DFT results

When C₇H₁₀N₂O₂ [P-1] is calculated with r²SCAN+rVV10, the nearest neighbours (C–H) is 1.09 Å, the nearest neighbours (C–N) is 1.16 Å, the nearest neighbours (C–O) is 1.22 Å and the nearest neighbours (C–C) is 1.39 Å.
When Heusler GaVCo₂ is calculated with r2SCAN, the nearest neighbours (Co–Ga) is 2.48 Å and the nearest neighbours (Co–V) is 2.48 Å.
We ran r2SCAN on SnSrO₃ [Imma] and found that its nearest neighbours (Sn–O) is 2.06 Å and its nearest neighbours (Sr–O) is 2.50 Å.
When Pt₂As [C2/m] is calculated with r2SCAN, the nearest neighbours (Pt–As) is 2.45 Å.
When Bi₂Ca₂Se₅ [P-3m1] is calculated with r²SCAN+rVV10, the nearest neighbours (Bi–Se) is 2.85 Å and the nearest neighbours (Ca–Se) is 2.94 Å.
When Ir₉Ta₂Zr [P4/mmm] is calculated with r2SCAN, the nearest neighbours (Ta–Ir) is 2.72 Å, the nearest neighbours (Ir–Ir) is 2.74 Å and the nearest neighbours (Zr–Ir) is 2.77 Å.
When LaAu2InGe [P4/nmm] is calculated with r2SCAN, the nearest neighbours (Au–Ge) is 2.49 Å, the nearest neighbours (Au–In) is 2.79 Å and the nearest neighbours (La–Ge) is 3.35 Å.
We ran r²SCAN+U on Cu₂NiV₃P₆O₂₄ [P1] and found that its nearest neighbours (P–O) is 1.48 Å, its nearest neighbours (V–O) is 1.81 Å, its nearest neighbours (Ni–O) is 1.95 Å and its nearest neighbours (Cu–O) is 2.02 Å.
When Pd₄Mg₃Ca [P4/mmm] is calculated with r2SCAN, the nearest neighbours (Mg–Pd) is 2.74 Å and the nearest neighbours (Ca–Pd) is 2.89 Å.
When PbAgNaF₆ [P4₂nm] is calculated with r2SCAN, the nearest neighbours (Pb–F) is 2.09 Å, the nearest neighbours (Na–F) is 2.26 Å and the nearest neighbours (Ag–F) is 2.34 Å.
When Ba3MgU2O9 [P-3m1] is calculated with r²SCAN+U, the nearest neighbours (U–O) is 2.10 Å, the nearest neighbours (Mg–O) is 2.13 Å and the nearest neighbours (Ba–O) is 2.93 Å.
We ran r2SCAN on Al₃Pt₄MgSr₂ [P-4m2] and found that its nearest neighbours (Pt–Al) is 2.52 Å, its nearest neighbours (Mg–Pt) is 2.63 Å and its nearest neighbours (Sr–Pt) is 3.33 Å.
We ran r2SCAN on PdTi2Se4 [C2/m] and found that its nearest neighbours (Ti–Se) is 2.56 Å and its nearest neighbours (Pd–Se) is 2.64 Å.
When AlMgAg₂Te₄ [I-4] is calculated with r²SCAN+rVV10, the nearest neighbours (Al–Te) is 2.62 Å, the nearest neighbours (Ag–Te) is 2.75 Å and the nearest neighbours (Mg–Te) is 2.78 Å.
We ran r2SCAN on FeNiAu2 [P4mm] and found that its nearest neighbours (Fe–Ni) is 2.41 Å, its nearest neighbours (Ni–Au) is 2.68 Å and its nearest neighbours (Fe–Au) is 2.73 Å.
We ran r²SCAN+rVV10 on YPSe₃S [P-1] and found that its nearest neighbours (P–S) is 2.07 Å, its nearest neighbours (P–Se) is 2.16 Å and its nearest neighbours (Y–S) is 2.81 Å.
When NaCa₄B₃O₉ [Ama2] is calculated with r2SCAN, the nearest neighbours (B–O) is 1.36 Å, the nearest neighbours (Ca–O) is 2.33 Å and the nearest neighbours (Na–O) is 2.42 Å.
When Mn4Nb2O9 [Cc] is calculated with r²SCAN+U, the nearest neighbours (Nb–O) is 1.86 Å and the nearest neighbours (Mn–O) is 2.07 Å.
We ran r2SCAN on VMgB₄ [P6/mmm] and found that its nearest neighbours (B–B) is 1.73 Å, its nearest neighbours (V–B) is 2.32 Å and its nearest neighbours (Mg–B) is 2.51 Å.
We ran r²SCAN+U on K(UO₂)₂(C₂O₄)₂(OH)·2H₂O [P2₁/m] and found that its nearest neighbours (H–O) is 0.97 Å, its nearest neighbours (C–O) is 1.25 Å, its nearest neighbours (U–O) is 1.77 Å and its nearest neighbours (K–O) is 2.80 Å.
When half-Heusler NiZrGe is calculated with r2SCAN, the nearest neighbours (Ni–Ge) is 2.54 Å and the nearest neighbours (Zr–Ni) is 2.54 Å.
We ran r²SCAN+rVV10 on CaY2Bi2 [P4/mbm] and found that its nearest neighbours (Y–Bi) is 3.16 Å and its nearest neighbours (Ca–Bi) is 3.21 Å.
When N₂H₈MoO₄ [C2/m] is calculated with r²SCAN+rVV10, the nearest neighbours (N–H) is 1.03 Å, the nearest neighbours (H–O) is 1.73 Å and the nearest neighbours (Mo–O) is 1.77 Å.
When Ag₂TbO₄ [C2/c] is calculated with r2SCAN, the nearest neighbours (Ag–O) is 2.00 Å and the nearest neighbours (Tb–O) is 2.38 Å.